First-principles data

Q: What does GAM give for Ba₅Se₂S₂Te in Immm?
A: The conventional cell volume is 766.5 Å³ and the number of formula units Z is 2.

Task: estimate the PET-OMAD-S (machine-learned potential) result for the Sr-Ca-Hg compound Sr₄CaHg in P4/mmm.
Answer: conventional cell volume 254.6 Å³, number of atoms in the cell 6 and volume per atom 42.43 Å³

Q: What does PET-OMat-S (machine-learned potential) give for Li₂CoRhO₄ (lithium cobalt rhodium oxide) in C2/m?
A: The conventional cell volume (Z = 2) is 142.7 Å³.

Q: What does r²SCAN give for the Sc-Pd-Au compound Sc₄Pd₅Au in C2/m?
A: The conventional cell volume is 347.2 Å³, the number of atoms in the cell is 20 and the volume per atom is 17.36 Å³.

Task: estimate the r²SCAN result for cubic perovskite PbSnO3 in Pm-3m.
Answer: conventional cell volume (5 atoms) 67.96 Å³ and volume per atom 13.59 Å³

Task: estimate the GGA-PBEsol result for GeSb2Se4 in R-3m.
Answer: conventional cell volume (hexagonal axes, Z = 3) 493.5 Å³

Task: estimate the MACE-MPA-0 (machine-learned potential) result for LaAlTa2O8 in P2/m.
Answer: conventional cell volume 150.4 Å³ and number of formula units Z 1

Task: estimate the GGA-PBEsol result for NaNbS₂ (sodium niobium sulfide) in P-6m2.
Answer: conventional cell volume 70.29 Å³, number of atoms in the cell 4 and volume per atom 17.57 Å³

Q: What does PET-OMat-S (machine-learned potential) give for the Nb-Cu compound Nb₂Cu₃ in I4/mmm?
A: The conventional cell volume (Z = 2) is 146.6 Å³.

Task: estimate the GGA-PBEsol result for LaSbS₂F₂ in Pmn2₁.
Answer: conventional cell volume (Z = 2) 223.1 Å³

Q: What does PET-MAD-S 1.6 (machine-learned potential) give for the Ti-Ta-Mo-Al compound TiTaMoAl in P4mm?
A: The conventional cell volume is 65.49 Å³ and the number of formula units Z is 1.

Q: What does GGA-PBEsol give for Hf₄Si₃Ge in Pm?
A: The conventional cell volume is 135.6 Å³, the number of formula units Z is 1 and the volume per atom is 16.95 Å³.

Q: What does r²SCAN give for CsSc3O5 in Pmmm?
A: The conventional cell volume is 132.8 Å³ and the number of formula units Z is 1.

Task: estimate the GGA-PBEsol result for potassium sulfide in Fm-3m.
Answer: conventional cell volume (12 atoms) 396.0 Å³ and volume per atom 33.00 Å³

Q: What does r2SCAN+SOC give for Ti₃C₂Si MAX phase?
A: The conventional cell volume (Z = 2) is 144.1 Å³.

Task: estimate the HSE result for LaAuInGa2 in C2.
Answer: conventional cell volume 222.0 Å³, number of atoms in the cell 10 and volume per atom 22.20 Å³